[r2SCAN] Th2TiAl3 (R-3m), (01-15) surface: work function = 3.69 eV
[r2SCAN+rVV10] Zr2Se3(001) (C2/m, No. 12): work function = 3.39 eV
[r2SCAN] hafnium oxide (HfO2), thin film exposing the (110) face, approx. thickness 11 Å, Se instead of the outermost O: work function = 3.90 eV
[r2SCAN+rVV10] La7Ru3(011) (Pnma, No. 62): work function = 2.60 eV
[r2SCAN] HfNi4P2(100) (P42/mnm, No. 136), Ni-terminated, with Ni and P beneath: work function = 4.72 eV
[r2SCAN] Ir2CoAl4(0001) (R-3m, No. 166), 6.6-Å-thick slab: work function = 4.44 eV
[r2SCAN] TaSn3S6Se2 (Pm, No. 6), 2D sheet, 2L (remark: doubtful): work function = 5.42 eV
[r2SCAN] Y5Al2Sb(101) (I4/mcm, No. 140), terminated by a half-occupied layer of Y, with Y and Al beneath: work function = 2.91 eV
[r2SCAN] La4Sn2O(001) (I4/mmm, No. 139): work function = 2.61 eV
[r2SCAN] Zr10In3Bi3 (P-62m), (10-10) surface: work function = 4.13 eV
[r2SCAN] CuCo2Se2(100) (P-4m2, No. 115): work function = 5.13 eV
[r2SCAN] Rh5Ge3(11-23) (R-3m, No. 166): work function = 4.64 eV
[r2SCAN] HfZn(211) (Pm-3m, No. 221): work function = 3.89 eV
[HSE06] YScIr (Pnma), (001) surface, 4.3 Å film: work function = 2.75 eV
[r2SCAN] Li2PdSb(100) (F-43m, No. 216), LiSb-terminated, with LiPd beneath: work function = 4.10 eV
[r2SCAN] Zr2Co3Ir(0001) (R-3m, No. 166), terminated by 3 Co, with Zr beneath: work function = 5.05 eV
[r2SCAN+SOC] Sc2Pd2Sn(0001) (R-3m, No. 166), 9.8-Å-thick slab: work function = 3.03 eV
[r2SCAN] Y2NiOs3(10-12) (P63/mmc, No. 194), spin polarisation off: work function = 3.35 eV
[r2SCAN+rVV10] Ba3Ag4Bi4(100) (Immm, No. 71), Ba3Ag4Bi4-terminated, with Ba3Ag4Bi4 beneath: work function = 3.52 eV
[r2SCAN] AgZnAl2 (R-3m), (10-11) surface, ending in Al over Ag: work function = 4.32 eV
[r2SCAN+SOC] V4Mo(0001) (R-3m, No. 166), 8.7-Å-thick slab: work function = 3.70 eV
[r2SCAN] TiPdNiSn (F-43m), (110) surface, 6.6 Å film: work function = 4.48 eV
[r2SCAN] YbAu(001) (Pnma, No. 62), YbAu-terminated, with YbAu beneath: work function = 3.05 eV
[HSE06] ScTiGe4(010) (Amm2, No. 38), 7.5-Å-thick slab: work function = 4.27 eV